With PBEsol, we obtain for Li2MnF6 (#162) (remark: another spin order may be lower) a net magnetic moment of 3.00 μB per formula unit. With r2SCAN, we obtain for BeSiO3 (#20) a net magnetic moment of 0.00 μB per formula unit. With r2SCAN, we obtain for TlV(SO4)2 (C2/m) (remark: the magnetic order is undecided) a net magnetic moment of 2.00 μB per formula unit. Calculations on LiVTaO4 (P4322) with PBE+U yield a net magnetic moment of 0.00 μB per formula unit. With r²SCAN+rVV10, we obtain for Cr2Ga2Se3S3 (#8) (remark: another spin order may be lower) a net magnetic moment of 6.00 μB per formula unit. Calculations on Mg2VO3 (#139) with r2SCAN yield a net magnetic moment of 0.00 μB per formula unit. With r2SCAN, we obtain for K3FeO2 (#92) a net magnetic moment of 0.00 μB per formula unit. Calculations on ScTi2Al5 (#139) with r2SCAN yield a net magnetic moment of 0.00 μB per formula unit. Calculations on LiAg2GaAl2O6 (#166) with r2SCAN yield a net magnetic moment of 0.00 μB per formula unit. Calculations on NbIrSi (#62) with r2SCAN yield a net magnetic moment of 0.00 μB per formula unit. With MS-PBEl, we obtain for YFe4As2 (#136) a net magnetic moment of 7.62 μB per formula unit. With r2SCAN, we obtain for Sc3MgCu4 (#166) a net magnetic moment of 0.00 μB per formula unit. With r2SCAN, we obtain for D022 NbAl3 (I4/mmm) a net magnetic moment of 0.00 μB per formula unit. Calculations on Mg4HfW2O12 (#148) with r2SCAN yield a net magnetic moment of 0.00 μB per formula unit. Calculations on Ca2MnCoSi2 (#115) with r2SCAN (remark: the magnetic order is undecided) yield a net magnetic moment of 2.08 μB per formula unit. Calculations on ThAuAl2 (#63) with r2SCAN yield a net magnetic moment of 0.00 μB per formula unit.